Computed values

crystal; symmetry; theory; result
TaRhPtZn; I-4m2; HSE06; unit-cell volume (Z = 2) 118.5 Å³
Cs3TaO8; I-42m; MACE-MPA-0 (machine-learned potential); "cell volume 479.5 Å³; number of atoms in the cell 24"
GdThO₂N; P3m1; r2SCAN+rVV10; cell volume (5 atoms) 74.90 Å³
PdPtSb; Pnma; r²SCAN; cell volume (Z = 4) 220.2 Å³
Ta4N3; I4/mmm; MS-B86bl; "volume of the unit cell (Z = 2) 164.3 Å³; volume per atom 11.73 Å³"
Na₄P₄O₈N₄H₄·2H₂O; C2/c; r²SCAN; "unit cell volume 1277 Å³; number of formula units Z 4; volume per atom 10.64 Å³"
InGaAl₄P₂Bi₄; Cm; rev-vdW-DF2; "unit cell volume 707.9 Å³; number of formula units Z 2; volume per atom 29.49 Å³"
Ag2ZnSiSe4; I-4; PBEsol; "volume of the conventional unit cell (16 atoms) 375.5 Å³; volume per atom 23.47 Å³"
CdBrCl; Pna2₁; r2SCAN+rVV10; unit cell volume (Z = 4) 314.3 Å³
Hg₃Zn₂TeS₄; Imm2; r2SCAN+rVV10; "unit-cell volume 484.4 Å³; number of formula units Z 2"
Sr2MnO4; I4/mmm; r²SCAN; "cell volume 178.6 Å³; number of formula units Z 2"
La₂CoSiO₆; P4/mmm; PET-OMat-S (machine-learned potential); "cell volume V 112.0 Å³; number of atoms in the cell 10; volume per atom 11.20 Å³"
YIn₂AlN₄; I-4; PBEsol; "volume of the unit cell 233.2 Å³; number of formula units Z 2"
GdZnSn₂; P4/nmm; PBEsol; "unit cell volume (Z = 2) 181.3 Å³; volume per atom 22.66 Å³"
ordered W₀.₅Mo₀.₅O₃; P4/mmm; PBE; "cell volume (8 atoms) 112.8 Å³; volume per atom 14.10 Å³"
Sr₂HfZrN₄; R-3m; HSE06; volume of the unit cell (hexagonal axes, 24 atoms) 343.7 Å³
Pb2V2O5(SeO3)2; P-1; LAK; "unit cell volume 496.4 Å³; number of atoms in the cell 34; volume per atom 14.60 Å³"
Tl₄CaMn₃F₁₂; Im-3m; r2SCAN+U; "unit cell volume 632.8 Å³; number of atoms in the cell 40"
half-Heusler HoNiSb; -; optB86b-vdW; "unit-cell volume 248.3 Å³; number of atoms in the cell 12"
NbMnNi₄; C2/m; r²SCAN; cell volume (12 atoms) 145.2 Å³
NaB₁₂N₁₂(N₃); Amm2; r2SCAN+rVV10; "unit-cell volume 547.1 Å³; number of formula units Z 2"
Ru; -; r²SCAN; unit cell volume (2 atoms) 27.09 Å³
L21 ZrPd₂Sn; -; PBEsol; "cell volume V (Z = 4) 280.5 Å³; volume per atom 17.53 Å³"
BaCu₂S₂; I4₁/amd; mBEEF; cell volume (Z = 4) 515.8 Å³
TiTa2Cu; P4mm; MS-B86bl; "cell volume V (Z = 1) 64.31 Å³; volume per atom 16.08 Å³"
Ni₆Ir; C2/m; r²SCAN; volume of the unit cell (14 atoms) 156.4 Å³
Ta₉Sn₂Pb; C2/m; SCAN+rVV10; volume of the unit cell (Z = 2) 437.4 Å³
BiInSe2; R-3m; r2SCAN+rVV10; "volume of the unit cell (hexagonal axes) 336.6 Å³; number of atoms in the cell 12"
zircon LuVO₄; -; rVV10; volume of the unit cell (Z = 4) 316.6 Å³
Pd₃In; P6₃/mmc; r²SCAN; "cell volume V 128.1 Å³; number of formula units Z 2"
Hf₂Pt₃; I4/mmm; HSE06; "conventional cell volume 176.1 Å³; number of atoms in the cell 10"
Li₂Zn₃F₈; C2/m; r²SCAN; "unit-cell volume 296.1 Å³; number of atoms in the cell 26; volume per atom 11.39 Å³"